At the r2SCAN+U level, SrV4O9 [P4/n] shows a relative change in cell parameter a (%) for a relative volume change of 1% of 0.02 and an axial strain εc (%) at a volume strain of 1% of 0.95. According to r²SCAN, double perovskite Ca2AlTaO6 has a relative change in cell parameter a (%) for a relative volume change of 1% of 0.32, a relative change in lattice constant b (%) for a volume expansion of 1% of 0.34 and an axial strain εc (%) at a volume strain of 1% of 0.34. According to r²SCAN, RbTl(SO4)2 [R32] has a relative change in cell parameter a (%) for a relative volume change of 1% of 0.14 and an axial strain εc (%) at a volume strain of 1% of 0.72. According to r2SCAN+U, Ba3CrO5 [I4/mcm] has a relative change in cell parameter a (%) for a relative volume change of 1% of 0.40 and an axial strain εc (%) at a volume strain of 1% of 0.20. According to r²SCAN, Ti6Ge5 [Ibam] has a relative change in cell parameter a (%) for a relative volume change of 1% of 0.31, a relative change in lattice constant b (%) for a volume expansion of 1% of 0.29 and an axial strain εc (%) at a volume strain of 1% of 0.40. According to r²SCAN, Na6CoS4 [P6_3mc] has a relative change in cell parameter a (%) for a relative volume change of 1% of 0.30 and an axial strain εc (%) at a volume strain of 1% of 0.41. At the r²SCAN level, iron trigallide (FeGa3) [P4_2/mnm] shows a relative change in cell parameter a (%) for a relative volume change of 1% of 0.28 and an axial strain εc (%) at a volume strain of 1% of 0.43. At the r²SCAN level, Hf2NbC3 [P-3m1] shows a relative change in cell parameter a (%) for a relative volume change of 1% of 0.33 and an axial strain εc (%) at a volume strain of 1% of 0.33. According to r2SCAN+U, BaMoF6 [P-1] has a relative change in cell parameter a (%) for a relative volume change of 1% of 0.29, a relative change in lattice constant b (%) for a volume expansion of 1% of 0.39 and an axial strain εc (%) at a volume strain of 1% of 0.35. According to r2SCAN+rVV10, chromium trioxide (CrO3) [Ama2] has a relative change in cell parameter a (%) for a relative volume change of 1% of 0.09, a relative change in lattice constant b (%) for a volume expansion of 1% of 0.56 and an axial strain εc (%) at a volume strain of 1% of 0.36. At the r²SCAN level, nickel monophosphide (NiP) [Pbca] shows a relative change in cell parameter a (%) for a relative volume change of 1% of 0.38, a relative change in lattice constant b (%) for a volume expansion of 1% of 0.29 and an axial strain εc (%) at a volume strain of 1% of 0.33. According to r2SCAN+rVV10, monoclinic tantalum ditelluride [C2/m] has a relative change in cell parameter a (%) for a relative volume change of 1% of 0.55, a relative change in lattice constant b (%) for a volume expansion of 1% of 0.17 and an axial strain εc (%) at a volume strain of 1% of 0.48. At the r2SCAN+rVV10 level, Cd2SnGeAs4 [I-4] shows a relative change in cell parameter a (%) for a relative volume change of 1% of 0.32 and an axial strain εc (%) at a volume strain of 1% of 0.35. According to r2SCAN+rVV10, AgMnInTe3 [Cm] has a relative change in cell parameter a (%) for a relative volume change of 1% of 0.34, a relative change in lattice constant b (%) for a volume expansion of 1% of 0.34 and an axial strain εc (%) at a volume strain of 1% of 0.33. At the r²SCAN level, Zr2NiAs2 [P6_3/mmc] shows a relative change in cell parameter a (%) for a relative volume change of 1% of 0.23 and an axial strain εc (%) at a volume strain of 1% of 0.53. At the r²SCAN level, LaGaZrO5 [C2/c] shows a relative change in cell parameter a (%) for a relative volume change of 1% of 0.58, a relative change in lattice constant b (%) for a volume expansion of 1% of 0.12 and an axial strain εc (%) at a volume strain of 1% of 0.50.